{"formula": "scandium carbodiimide (Sc2(CN2)3)", "sg": "R-3c", "xc": "r2SCANh", "unit cell volume (hexagonal axes, 66 atoms) [Å³]": 888.4}
{"formula": "K3WO(SH)S3", "sg": "Pmn2_1", "xc": "r2SCAN+rVV10", "unit cell volume (Z = 2) [Å³]": 484.6, "volume per atom [Å³]": 24.23}
{"formula": "PtBiTe", "sg": "P213", "xc": "PET-MAD-S 1.6 (machine-learned potential)", "unit cell volume (Z = 4) [Å³]": 304.6, "volume per atom [Å³]": 25.38}
{"formula": "Pb2VO4", "sg": "I4/mmm", "xc": "r²SCAN", "unit cell volume [Å³]": 189.3, "number of formula units Z": 2}
{"formula": "TaW", "sg": "Pm-3m", "xc": "PET-MAD-S 1.6 (machine-learned potential)", "unit cell volume (Z = 1) [Å³]": 33.71}
{"formula": "Si2HCl5", "sg": "P2_1/c", "xc": "r2SCAN+D3(BJ)", "unit cell volume [Å³]": 836.2, "number of atoms in the cell": 32}
{"formula": "Mg2Pd5Au", "sg": "I4/mmm", "xc": "r²SCAN", "unit cell volume [Å³]": 248.2, "number of atoms in the cell": 16}
{"formula": "KCoO2", "sg": "I-42d", "xc": "r2SCAN+U", "unit cell volume (16 atoms) [Å³]": 236.3}